Calculated properties

| crystal | space group | theory | remark | result |
|---|---|---|---|---|
| KBPO<sub>4</sub>F | Cc | r²SCAN | signs depend on the cell's orientation | ions' part of the Pockels coefficient (r53) 0.42 pm/V; ions' part of the Pockels coefficient (r31) 0.33 pm/V; ions' part of the Pockels coefficient (r21) -0.02 pm/V; ions' part of the Pockels coefficient (r62) 0.00 pm/V; ions' part of the Pockels coefficient (r42) 0.24 pm/V; ions' part of the Pockels coefficient (r11) -0.16 pm/V |
| TiCa<sub>5</sub>N<sub>4</sub>F<sub>2</sub> | Amm2 | r²SCAN | signs depend on the cell's orientation | ions' part of the Pockels coefficient (r23) 2.46 pm/V; ions' part of the Pockels coefficient (r42) 1.98 pm/V; ions' part of the Pockels coefficient (r33) -1.55 pm/V; ions' part of the Pockels coefficient (r51) -0.82 pm/V; ions' part of the Pockels coefficient (r13) 0.15 pm/V |
| TiNbP<sub>3</sub>O<sub>12</sub> | R3c | r²SCAN | signs depend on the cell's orientation | ions' part of the Pockels coefficient (r51) 0.30 pm/V; ions' part of the Pockels coefficient (r13) 0.29 pm/V; ions' part of the Pockels coefficient (r22) 0.32 pm/V; ions' part of the Pockels coefficient (r33) -0.19 pm/V |
| GaInSr<sub>2</sub>O<sub>5</sub> | Cmc2<sub>1</sub> | r²SCAN | signs depend on the cell's orientation | ions' part of the Pockels coefficient (r23) 0.94 pm/V; ions' part of the Pockels coefficient (r33) -0.91 pm/V; ions' part of the Pockels coefficient (r42) 0.32 pm/V; ions' part of the Pockels coefficient (r51) -0.42 pm/V; ions' part of the Pockels coefficient (r13) -0.24 pm/V |
| BeMgS<sub>2</sub> | Cm | r²SCAN | signs depend on the cell's orientation | ions' part of the Pockels coefficient (r42) -0.94 pm/V; ions' part of the Pockels coefficient (r23) -0.73 pm/V; ions' part of the Pockels coefficient (r11) 0.78 pm/V; ions' part of the Pockels coefficient (r62) -0.39 pm/V; ions' part of the Pockels coefficient (r53) -0.47 pm/V; ions' part of the Pockels coefficient (r33) 0.09 pm/V |
| CuLa<sub>3</sub>SiS<sub>7</sub> | P6<sub>3</sub> | r²SCAN | signs depend on the cell's orientation | ions' part of the Pockels coefficient (r33) 1.04 pm/V; ions' part of the Pockels coefficient (r51) 0.03 pm/V; ions' part of the Pockels coefficient (r13) 0.00 pm/V; ions' part of the Pockels coefficient (r41) -0.16 pm/V |
| Cs<sub>3</sub>SbO<sub>3</sub> | P2<sub>1</sub>3 | r2SCAN and r2SCAN+rVV10 | signs depend on the cell's orientation | ions' part of the Pockels coefficient (r41) -0.18 pm/V |
| C<sub>2</sub>H<sub>2</sub>O<sub>4</sub>Pb | P2<sub>1</sub>2<sub>1</sub>2<sub>1</sub> | r2SCAN and r2SCAN+rVV10 | signs depend on the cell's orientation | ions' part of the Pockels coefficient (r63) 1.31 pm/V; ions' part of the Pockels coefficient (r52) 0.48 pm/V; ions' part of the Pockels coefficient (r41) -0.26 pm/V |